Computed values

Fr2LiPS4 [Fddd] was studied in r2SCAN + SOC, where its band gap E_g including spin-orbit coupling (r2SCAN) equals 3.16 eV.

Ca2Sb [I4/mmm] was studied in HSE06 + SOC, where its conductivity-to-relaxation-time ratio (undoped, a direction, 300 K) equals 0.0012 ×10¹⁸ per Ω m s, its conductivity-to-relaxation-time ratio (undoped, a direction, 600 K) equals 0.22 ×10¹⁸ per Ω m s, its conductivity-to-relaxation-time ratio (undoped, a direction, 900 K) equals 1.5 ×10¹⁸ per Ω m s, its intrinsic c-axis conductivity normalised by the relaxation time τ at 300 K equals 0.00043 ×10¹⁸ per Ω m s, its intrinsic c-axis conductivity normalised by the relaxation time τ at 600 K equals 0.051 ×10¹⁸ per Ω m s and its intrinsic c-axis conductivity normalised by the relaxation time τ at 900 K equals 0.27 ×10¹⁸ per Ω m s.

Within r²SCAN, Pd3NiZr2HfAs4 [Pm] is found to have a Pd 4d electron count per atom (filled states) of 9.2, a band center ε_4d − E_F of occupied Pd states of -3.86 eV, an As 4s electron count per atom (filled states) of 1.5, a band center ε_4s − E_F of occupied As states of -12.11 eV, an As 4p electron count per atom (filled states) of 3.7 and a band center ε_4p − E_F of occupied As states of -4.21 eV.

Within r2SCAN+U, Fe5Cr(PO4)6 [R3] is found to have a Fe 3d electron count per atom (filled states) of 5.6, an occupied Fe 3d band center relative to the valence band maximum of -6.51 eV, a Cr 3d electron count per atom (filled states) of 4.0, an occupied Cr 3d band center relative to the valence band maximum of -2.21 eV, a P 3p electron count per atom (filled states) of 1.0 and an occupied P 3p band center relative to the valence band maximum of -5.72 eV.

the Cmcm SnSe(111)/F-43m ScPdSb(110) heterojunction was studied in r2SCAN+rVV10 with HSE06 band edges, where its valence band offset of SnSe with respect to ScPdSb equals -0.579 eV and its conduction band offset of SnSe with respect to ScPdSb equals -0.489 eV.

Within r2SCAN+D4, Mg2CdSSe2 [Imm2] is found to have a volume of 25.6 Å³/atom.

Within r2SCAN+rVV10, a stack of two Ta2AgF12 monolayers (remark: this method failed a lab check: normal stiffness) is found to have an interlayer normal stiffness of 49.7 GPa/nm.

Within PBE0, the Be_Ga–Zn_Ga pair in monoclinic Ga2O3 (remark: the host may rearrange around Be_Ga–Zn_Ga(+2); the host may rearrange around Be_Ga–Zn_Ga(+1)) is found to have a (+2/+1) CTL above the VBM of 0.81 eV.

Within r²SCAN, SrOsO3 [C2/m] is found to have an Os 5d electron count per atom (filled states) of 5.6, an occupied Os 5d band center relative to the valence band maximum of -5.03 eV, an O 2p electron count per atom (filled states) of 5.0 and an occupied O 2p band center relative to the valence band maximum of -3.95 eV.

Ge7Si25 [P1] was studied in HSE06 + SOC, where its intrinsic Seebeck coefficient along the direction of highest electrical conductivity at 600 K equals 158 μV/K, its intrinsic Seebeck coefficient along the direction of highest electrical conductivity at 900 K equals 80 μV/K, its undoped Seebeck coefficient along the second-best conducting direction at 600 K equals -59 μV/K, its undoped Seebeck coefficient along the second-best conducting direction at 900 K equals 12 μV/K, its 600 K undoped thermopower along the axis of third-highest σ equals -190 μV/K and its 900 K undoped thermopower along the axis of third-highest σ equals -98 μV/K.

intermetallic Ti6NiZn5 [Immm] was studied in r²SCAN, where its E_f equals -0.24 eV per atom.

An atomically thin sheet of CdI2-type SiS2 (3-layer slab) was studied in HISS, where its surface electron affinity (EA) equals 4.72 eV.

Within r2SCAN+rVV10, tetradymite (Bi14Te13S8) [R-3] is found to have a calculated smallest direct gap including spin–orbit coupling (SOC) of 0.10 eV.

Within HSE, Pb4Hf3TiO12 [Pm] is found to have a calculated E_g of 3.93 eV.

Within r2SCAN+rVV10, the (100) facet of lanthanum selenide (LaSe2) [P2_1/c] (Se termination above La) is found to have a calculated energy gap at the surface of 0.44 eV.

Rb2LiCdF6 [Fm-3m] was studied in GGA-PBEsol, where its DOS within ~0.2 eV of E_F equals 0.741 states/eV per atom.

Li2AuSn [F-43m] was studied in r2SCAN, for the best-conducting or the mean polarisation, where its first plasmon energy E_p (best-conducting or mean polarisation) equals 2.27 eV.

Within r2SCAN+rVV10, Cs2Ag2SiTe4 [Ibam] is found to have a ρ of 5.49 g cm⁻³, a decomposition energy (negative if stable) of -7 meV atom⁻¹ and an atomization energy per atom of 3.14 eV per atom.

Within HSE06 + SOC, holes in tantalum oxide (Ta2O5) [Pmma] is found to have a Seebeck coefficient S at T = 600 K and doping concentration 1e+18 cm⁻³ of 680 μV/K, a Seebeck coefficient S at T = 600 K and doping concentration 1e+19 cm⁻³ of 482 μV/K, a Seebeck coefficient S at T = 600 K and doping concentration 1e+20 cm⁻³ of 288 μV/K and a Seebeck coefficient S at T = 600 K and doping concentration 1e+21 cm⁻³ of 129 μV/K.

Within r2SCAN with HSE06 band edges, H_i in Cu3P4S3Br3 [Pnma] (under the most favorable growth conditions for the defect) is found to have a formation energy (E_F = E_g/2) of 1.45 eV.

PbZnAsSb [Cc] (with the lattice vectors of ZnSnAsSb) was studied in GGA-PBEsol, where its lowest zone-center optical phonon frequency (negative if imaginary) equals 30.63 cm⁻¹.

ordered BaSe0.5S0.5 [R-3m] was studied in r2SCAN+rVV10 (remark: without LO-TO splitting), where its highest Γ-point phonon frequency equals 194 cm⁻¹.

Within r²SCAN, calcium zinc rhodium oxide (Ca2ZnRhO6) [P2_1/c] is found to have a volume of 11.4 Å³/atom.

pseudobrookite Ti2MgO5 (for T = 600 K) was studied in r²SCAN, where its frequency at 50% cumulative lattice thermal conductivity equals 80 cm⁻¹ and its frequency at 90% cumulative lattice thermal conductivity equals 316 cm⁻¹.

Within r2SCAN+rVV10, silver mercury gallium telluride (AgHg2GaTe4) [I-42m] is found to have a band gap pressure coefficient of 66.3 meV/GPa, a calculated derivative of the band gap with respect to ln V of -3.06 eV, a calculated rate of change of the minimum vertical gap with the natural logarithm of volume of -3.06 eV and an incompressibility K of 46.1 GPa.

Within GGA-PBEsol, chromium nickel boride (Cr2NiB2) [Immm] is found to have a DOS within ~0.2 eV of E_F of 0.568 states/eV per atom, a polycrystalline shear modulus in the Voigt-Reuss-Hill approximation of 187.6 GPa, a Hill-averaged Young's modulus of 467.2 GPa, a Poisson's ratio (Voigt–Reuss–Hill average) of 0.245, a speed of sound (longitudinal, polycrystalline) of 8.836 km/s and a transverse wave speed c_T in a polycrystalline solid of 5.135 km/s.

The N_i–O_i pair in diamond cubic Si was studied in HSE, where its (+1/-1) CTL above the VBM equals 1.06 eV and its (+1/-1) CTL below the CBM equals 0.08 eV.

Within r2SCAN+rVV10, intermetallic SrAu2Bi [Fm-3m] is found to have a volume of 24.4 Å³/atom.

N on S's site in Cu2HgGeSeS3 [Cm] (site 2a at 0.89 0 0.75, in the growth that favours it most) was studied in r2SCAN with HSE06 band edges, where its formation energy (E_F = E_g/2) equals 2.75 eV.

amorphous Zr0.9Be0.1O1.9 on GaN was studied in dielectric-dependent PBE0 (remark: a learned potential made the glass), where its calculated insulator band gap equals 5.605 eV.

largely disordered Zr3Cr on an a-Al2O3 substrate, interfacial oxygen 7 nm⁻² was studied in r²SCAN (remark: a learned potential made the glass; this method failed its lab check), where its effective work function of the metal on the dielectric equals 3.408 eV.

Within r2SCAN with HSE06 band edges, Na_i in Na8GeAs4 [Fd-3m] (remark: further charges may be stable) is found to have a number of unpaired electrons (q = +1) of 0.00 and a number of unpaired electrons (q = 0) of 1.